Computed values

With HSE06+BSE, we obtain for orthorhombic Rb2Ag2TiSe4 (C222) a binding energy of the lowest zero-momentum exciton of 0.547 eV.
Calculations on triclinic N (P-1) (under uniaxial strain of +1.5% in the [010] direction, other dimensions fixed) with HSE06+BSE yield a binding energy of the lowest zero-momentum exciton of 5.976 eV, a lowest optically allowed excitonic transition energy of 7.557 eV and an index of refraction at 589 nm (excitons included) of 1.408. In experiments on unstrained N2 (solid), the refractive index is 1.22 (at 488 nm, 60 K).
Calculations on orthorhombic KTaO3 (Pnma) (under an applied pressure of 3 GPa) with HSE06+BSE yield a binding energy of the lowest zero-momentum exciton of 0.802 eV and an index of refraction at 589 nm (excitons included) of 2.071. Measurements on KTaO3 (cubic perovskite, Pm-3m) at ambient pressure find a refractive index of 2.24 (single crystal, paraelectric phase).
With HSE06+BSE, we obtain for monoclinic H2ZnF4 (C2/m) a binding energy of the lowest zero-momentum exciton of 2.001 eV and an index of refraction at 589 nm (excitons included) of 1.532.